r²SCAN gives TiTaSi (#129) a heat of formation of -0.61 eV/atom.
r²SCAN with HSE06 band edges gives substitutional aluminum on the tin site (AlSn) in pyrochlore Lu2Sn2O7 (growth conditions most conducive to defect formation) (remark: further charges may be stable) an energy of formation for net charge +2 with the electron chemical potential at the VBM of 0.46 eV, an energy of formation for net charge +1 with the electron chemical potential at the VBM of 1.13 eV, an energy of formation for net charge 0 with the electron chemical potential at the VBM of 1.67 eV and an energy of formation for net charge -1 with the electron chemical potential at the VBM of 2.63 eV.